Calculated properties

1. Hf8In in I4/mmm: r2SCAN-L mean atomic volume 22.2 Å³ per atom
2. CsFeScF6 in C2: r2SCAN+U energy above the ground-state hull 33 meV per atom, density 3.35 g/cm³